Formula; Space group; Case; Functional; Remark; Surface energy [J/m²]
NiOsSb4; C2/m; (201) surface, no spin; r2SCAN+rVV10; -; 1.1
(001)-oriented orthorhombic GeTe surface; No. 62; -; r2SCAN+rVV10; -; 0.3
triclinic BiNiO(AsO4); No. 2; (100) surface, BiO-terminated, with O beneath; r2SCAN+U; -; 0.5
(102)-oriented monoclinic Li2Ta3N5 surface; No. 12; -; DFT-r2SCAN; -; 1.2
(011)-oriented orthorhombic La3Pd3Al surface; No. 63; -; DFT-r2SCAN; -; 1.0
(11-20)-oriented trigonal NaFeO2 surface; No. 159; -; DFT-r2SCAN; perhaps lowered by a distortion; 0.8
(011)-oriented orthorhombic Y3C surface; No. 71; -; r2SCAN+D4; -; 1.1
(100)-oriented tetragonal LuAu4 surface; No. 87; 9.9 Å thin film; DFT-r2SCAN; -; 1.4
(110)-oriented orthorhombic MgCoCrS4 surface; No. 74; -; DFT-r2SCAN; -; 0.7
Cd2SnSiAs4; I-4; (114) surface; r2SCAN+rVV10; -; 0.8
(111)-oriented orthorhombic K2SnTe3 surface; No. 64; -; r2SCAN+rVV10; -; 0.4
(010)-oriented orthorhombic Y3Co2Ge3 surface; No. 63; terminated by 2 Y, with 2 Ge beneath; DFT-r2SCAN; -; 1.0